Compound, Space group, System, Method, Remark, Result, experiment
Pt4Cu5Al, "P-1, triclinic", -, r²SCAN, -, elastic constant (C24) -10.7 GPa; elastic constant (C25) 10.5 GPa; elastic constant (C26) 12.6 GPa; elastic constant (C34) -5.4 GPa; elastic constant (C35) -26.5 GPa; elastic constant (C36) 4.7 GPa, -
SrAg2V4O12, "P4/nbm, tetragonal", "(111) facet, 2 O (out of 3 O) termination above half a layer of Ag, 2 O, O (out of 3 O) and 4 V, from the bulk band edges", r²SCAN, -, surface electron affinity 4.73 eV, -
MnHfSb2O8, "Cmmm, orthorhombic", -, r2SCAN+U shifted to the HSE06 gap, -, refractive index at long wavelengths 2.01; electronic permittivity 4.05; refractive index at 589 nm 2.09; birefringence at long wavelengths 0.098; birefringence at 589 nm 0.056; onset of direct absorption at 1 per μm 2.62 eV, -
W2Co9Ni, "P4/mmm, tetragonal", -, r²SCAN, -, shear modulus 129 GPa; Young's modulus 332 GPa; Poisson ratio 0.29; density 11.9 g/cm³; hydrostatic bulk modulus 258 GPa; universal anisotropy index 0.83, -
SbO(PO4), C2/c, -, r²SCAN, -, isochoric specific heat at 298 K 0.483 J/(g K), -
AgMgAlF6, "P-31c, trigonal", free carriers (electrons), r2SCAN with spin–orbit coupling, -, highest power factor over relaxation time (300 K) 3.1 ×10¹⁰ W/(m K² s); highest power factor over relaxation time (900 K) 17 ×10¹⁰ W/(m K² s), -
LaLuO3/LaScO3 on Sr0.5Pb0.5ZrO3(001), -, -, a dielectric-dependent hybrid with spin–orbit coupling, this method failed a lab check: barrier for electrons, electron barrier from the first layer into the second -0.833 eV, -
Ba2SiTe4, "P2_1/m, monoclinic", -, r2SCAN+rVV10, -, energy above hull 3 meV/atom; cohesive energy 4.04 eV/atom; density 5.20 g/cm³; formation energy with spin-orbit coupling -1.273 eV/atom, density = 5.22 g/cm³ (monoclinic)
Al2In2PAsSb2, Fmm2, +1% uniaxial strain along [100], TASK, -, calculated smallest direct gap 1.300 eV, -
Y2InGa2P5, "I4mm, tetragonal", -, HSE, -, calculated band gap 0.00 eV, -
ZnSnSbAs, "Cc, monoclinic", hole carriers, r2SCAN with spin–orbit coupling, "The undoped crystal's own electrons and holes change the coefficient by 10 μV/K or more up to 10¹⁸ per cm³ at 300 K, up to 10¹⁹ at 600 K and up to 10¹⁹ at 900 K, and the second set's often at heavier doping and lower temperature too. Those values, of which some even have their sign reversed, hang on the gap, and on giving electrons and holes the same relaxation time. r2SCAN usually makes a gap too narrow. HSE06 gives these bands a gap of 0.45 eV", Seebeck coefficient at 600 K (doping 1e+18 per cm³) -15 μV/K; Seebeck coefficient at 600 K (doping 1e+19 per cm³) 243 μV/K; Seebeck coefficient at 600 K (doping 1e+20 per cm³) 138 μV/K; Seebeck coefficient at 600 K (doping 1e+21 per cm³) 58 μV/K, -
Y2Cu2O2TeS, "P4mm, tetragonal", -, r²SCAN, -, bulk over shear modulus 2.39; longitudinal sound speed 4.79 km/s; transverse sound speed 2.48 km/s; mean sound speed 2.78 km/s; Debye temperature 323 K; minimum lattice thermal conductivity 0.83 W/(m K), -